Computed values

Compound, Space group, Functional, Lattice mismatch strain on Si(111) (best symmetry-preserving match) [%], Lattice mismatch strain with Si(111) for the best simple match that retains symmetry [%], Misfit strain for the best simple lattice match to Si(111) [%]
Ra₃Lu₄O₉, R3̄m, r2SCAN, 10.0, 10.0, 10.0